{"formula": "RbTaI6", "sg": "R-3m", "xc": "r²SCAN", "remark": "doubtful: it relaxed to a cell whose proportions differ from the given one's by over 8%", "unit-cell volume (hexagonal axes, Z = 3) [Å³]": 1076}
{"formula": "NaHfW3Si8N16", "sg": "P-6m2", "xc": "r²SCAN", "unit cell volume [Å³]": 333.5, "number of formula units Z": 1, "volume per atom [Å³]": 11.50}
{"formula": "Hg2Zn3S3Se2", "sg": "R3m", "xc": "r²SCAN", "unit-cell volume (hexagonal axes) [Å³]": 697.5, "number of formula units Z": 3, "volume per atom [Å³]": 23.25}
{"formula": "MgHgSn2Sb4", "sg": "I-4", "xc": "r²SCAN", "cell volume [Å³]": 1673, "number of atoms in the cell": 48}